Simulation summary

Calculations on CsLiO$_4$W in I-4, tetragonal with PBE yield a conventional cell volume of 301.4 Å³ and a number of formula units Z of 2.
Calculations on MgO$_4$Pb$_3$ in P-43m, cubic with r2SCAN yield a conventional cell volume (8 atoms) of 151.2 Å³.
With MACE-MPA-0 (machine-learned potential), we obtain for AsClInLi in R3m, rhombohedral a volume of the conventional unit cell (hexagonal axes) of 320.5 Å³, a number of atoms in the cell of 12 and a volume per atom of 26.71 Å³.
With PBEsol, we obtain for Mn2Co3Ga in Cmmm a cell volume V (12 atoms) of 133.9 Å³ and a volume per atom of 11.16 Å³.